{"formula": "potassium sodium plutonium oxide K3NaPu2O6", "sg": "C2/m", "xc": "r²SCAN", "net magnetic moment per f.u. [μ_B]": 8.00}
{"formula": "lead hafnium titanium oxide Pb5HfTi4O15", "sg": "Cm", "xc": "r²SCAN", "magnetic moment [μB/formula unit]": 0.00}